Simulation summary

GGA-PBEsol gives TiNbGe₂Si₂ (space group C2) a conventional cell volume (Z = 2) of 178.8 Å³ and a volume per atom of 14.90 Å³.
AM05 predicts that MgZnHg2O4 (space group P-1) has a conventional cell volume (8 atoms) of 103.3 Å³.
r²SCAN predicts that Hf₃PtN (space group Cmcm) has a conventional cell volume of 329.6 Å³, a number of atoms in the cell of 20 and a volume per atom of 16.48 Å³.
r²SCAN+rVV10 gives Cu₂WTe₄ (space group P4̄2m) a conventional cell volume (Z = 1) of 198.2 Å³.
PET-OMat-S (machine-learned potential) gives Li₃CaMnN₃ (space group R3̄) a conventional cell volume (hexagonal axes, Z = 6) of 523.9 Å³.
r²SCAN+U gives NaNpCl₅ (space group C2/c) a conventional cell volume of 873.9 Å³, a number of atoms in the cell of 28 and a volume per atom of 31.21 Å³.
HSE predicts that CaSiN₂ (space group I4̄2d) has a conventional cell volume of 191.8 Å³, a number of atoms in the cell of 16 and a volume per atom of 11.99 Å³.
r²SCAN predicts that LiF (space group P6₃/mmc) has a conventional cell volume (8 atoms) of 63.68 Å³.
r²SCAN gives NbVO5 (space group P4/nmm) a conventional cell volume of 187.6 Å³ and a number of atoms in the cell of 14.
r²SCAN gives CsPuO₂ (space group R3̄m) a conventional cell volume (hexagonal axes, 12 atoms) of 238.6 Å³.
GGA-PBE gives LaTaO₄ (space group P2/c) a conventional cell volume (12 atoms) of 168.7 Å³.
r²SCAN gives TlZr₃Te₂ (space group P4/mmm) a conventional cell volume (Z = 1) of 158.9 Å³ and a volume per atom of 26.49 Å³.
r²SCAN+rVV10 predicts that Pb₃SiO₅ (space group R3) has a conventional cell volume (hexagonal axes, Z = 3) of 421.7 Å³.
r²SCAN predicts that Cd₂GeSe₄ (space group P1) has a conventional cell volume (Z = 2) of 394.5 Å³ and a volume per atom of 28.18 Å³.
LDA gives MoSSe (space group P6₃mc) a conventional cell volume (Z = 2) of 109.3 Å³ and a volume per atom of 18.21 Å³.
r²SCAN predicts that LaYAl₆ (space group P6̄m2) has a conventional cell volume of 168.2 Å³ and a number of atoms in the cell of 8.
SevenNet-l3i5 (machine-learned potential) predicts that Li2TaNbO6 (space group P4/mmm) has a conventional cell volume of 125.5 Å³, a number of atoms in the cell of 10 and a volume per atom of 12.55 Å³.
r²SCAN gives Mg₃NiCuSb₃ (space group P3m1) a conventional cell volume of 166.6 Å³, a number of formula units Z of 1 and a volume per atom of 20.83 Å³.
GGA-PBEsol predicts that Y₂Re₂AlSb (space group Amm2) has a conventional cell volume (Z = 2) of 245.6 Å³ and a volume per atom of 20.47 Å³.
r²SCAN predicts that La₃Cu₂In₃ (space group P6̄2m) has a conventional cell volume of 209.8 Å³ and a number of formula units Z of 1.
LDA gives SrCd₂SnSi (space group I4mm) a conventional cell volume of 235.6 Å³ and a number of atoms in the cell of 10.
RPBE predicts that α-NiS has a conventional cell volume of 56.12 Å³ and a number of formula units Z of 2.
r²SCAN predicts that Cu2MnSiSe4 (space group Pmn21) has a conventional cell volume (16 atoms) of 347.0 Å³ and a volume per atom of 21.69 Å³.
GGA-PBEsol gives Ti₂B₂C (space group P6₃/mmc) a conventional cell volume of 90.00 Å³ and a number of atoms in the cell of 10.